With HSE06+D3(BJ), we obtain for Sn4SiS4Se6 (P3m1) a calculated band gap of 0.95 eV.
With DFT-r2SCAN, we obtain for Zr2NbB6 (P6/mmm) a Nb quadrupolar coupling constant C_Q (absolute value) of 14.8 MHz and a highest-frequency Nb NQR line of 2.46 MHz.
Calculations on the 99Ru Mössbauer spectrum of AcPdRuO6 (P-31c) with DFT-r2SCAN yield a Ru isomer shift relative to Ru metal of 0.07 mm/s, a signed quadrupole coupling constant (QCC) of Ru of 0.28 mm/s, a V_zz at the Ru nucleus of 3.57 ×10²¹ V/m² and an asymmetry parameter of the electric field gradient at Ru of 0.00.
Calculations on Pd15CuIn4 (P4/mmm) with DFT-r2SCAN yield a V_zz at the Cu nucleus of 0.18 ×10²¹ V/m², an asymmetry parameter of the electric field gradient at Cu of 0.00, a Cu quadrupolar coupling constant C_Q (absolute value) of 0.960 MHz and a highest-frequency Cu NQR line of 0.480 MHz.
With DFT-r2SCAN, we obtain for CoY₃ (Pnma) a mean atomic volume of 26.4 Å3/atom.
Calculations on ZnCu₆Ge (P-6m2) with DFT-r2SCAN yield an ω_p of 7.00 eV, an rms electron group velocity at E_F of 8.84 ×10⁵ m/s, a figure of merit ρ_0λ of 9.42 ×10⁻¹⁶ Ω m², a minimum plasma energy ħω_p of 6.54 eV, a largest intraband plasma frequency of 7.85 eV and a ρ_0λ along the best axis of 7.47 ×10⁻¹⁶ Ω m².
With DFT-r2SCAN, we obtain for K₂PbO₆H₆ (R-3) a static relative permittivity of 7.3.
Calculations on C54 TiSi₂ with WC yield a DOS within ~0.4 eV of E_F of 0.376 states/eV per atom.
With DFT-r2SCAN, we obtain for Bi₂GeO₅ (Pnma) a highest infrared-active longitudinal optical mode frequency of 807 cm-1.
Calculations on Ga₆PtHf (R-3m) with DFT-r2SCAN yield a DOS(E_F) (with SOC) of 0.28 per eV per atom.
With DFT-r2SCAN, we obtain for the CdCu₂GeTeS₃ (010) surface (Cm) an E_surf of 0.47 J m-2.
Calculations on Na₂C₃O₂ (C2/c) with DFT-r2SCAN yield an electron occupation of the 2p subshell per carbon atom of 2.6, an occupied C 2p band center relative to the valence band maximum of -2.65 eV, an electron occupation of the 2p subshell per oxygen atom of 4.8 and an occupied O 2p band center relative to the valence band maximum of -2.85 eV.